Simulation summary

Within Boltzmann equation in r²SCAN+rVV10, GaKSb$_{4}$ (Pnma) (temperature: 300) is found to have a κ$_{l}$,avg (300 K, phonon BTE, r2SCAN) of 1.63 W/(m·K), a lattice thermal conductivity along the least conductive direction at 300 K (BTE, r2SCAN) of 0.69 W/(m·K), a ratio of largest to smallest principal lattice thermal conductivity at 300 K from the phonon Boltzmann equation at the r²SCAN level of 5.04, a ⟨Γ/ω⟩ (phonon BTE, r2SCAN, 300 K) of 1.49 % and a fractional contribution of intermode tunnelling to κ$_{ph}$ at T = 300 K from the phonon Boltzmann equation in r2SCAN of 4.75 %.
KCsAs (R$\bar{3}$m) (temperature: 300) was studied in Boltzmann equation in r²SCAN, where its κ$_{l}$,avg (300 K, phonon BTE, r2SCAN) equals 0.47 W/(m·K), its lattice thermal conductivity along the least conductive direction at 300 K (BTE, r2SCAN) equals 0.42 W/(m·K), its ratio of largest to smallest principal lattice thermal conductivity at 300 K from the phonon Boltzmann equation at the r²SCAN level equals 1.16, its ⟨Γ/ω⟩ (phonon BTE, r2SCAN, 300 K) equals 6.72 % and its fractional contribution of intermode tunnelling to κ$_{ph}$ at T = 300 K from the phonon Boltzmann equation in r2SCAN equals 27.14 %.
Cd4ZnO5 (Cmc21) (temperature: 300) was studied in Boltzmann equation in r²SCAN, where its κ$_{l}$,avg (300 K, phonon BTE, r2SCAN) equals 5.06 W/(m·K), its lattice thermal conductivity along the least conductive direction at 300 K (BTE, r2SCAN) equals 3.59 W/(m·K), its ratio of largest to smallest principal lattice thermal conductivity at 300 K from the phonon Boltzmann equation at the r²SCAN level equals 1.97 and its mean relative phonon linewidth at 300 K (r2SCAN) equals 1.6 %.
Au$_{3}$Lu$_{3}$Sb$_{4}$ (I$\bar{4}$3d) (temperature: 300) was studied in Boltzmann equation in r²SCAN, where its κ$_{l}$,avg (300 K, phonon BTE, r2SCAN) equals 0.99 W/(m·K), its lattice thermal conductivity along the least conductive direction at 300 K (BTE, r2SCAN) equals 0.99 W/(m·K), its ratio of largest to smallest principal lattice thermal conductivity at 300 K from the phonon Boltzmann equation at the r²SCAN level equals 1.00, its ⟨Γ/ω⟩ (phonon BTE, r2SCAN, 300 K) equals 1.93 % and its fractional contribution of intermode tunnelling to κ$_{ph}$ at T = 300 K from the phonon Boltzmann equation in r2SCAN equals 12.03 %.
Within Boltzmann equation in r²SCAN, HgBe4TeSe3 (R3m) (temperature: 300) is found to have a κ$_{l}$,avg (300 K, phonon BTE, r2SCAN) of 12.98 W/(m·K), a lattice thermal conductivity along the least conductive direction at 300 K (r2SCAN) of 3.51 W/(m·K), a r2SCAN anisotropy ratio (max/min) of the lattice thermal conductivity κ$_{L}$ at 300 K of 5, a mean relative phonon linewidth at 300 K (r2SCAN) of 0.8 % and a fractional contribution of intermode tunnelling to κ$_{ph}$ at T = 300 K from the phonon Boltzmann equation in r2SCAN of 0.62 %.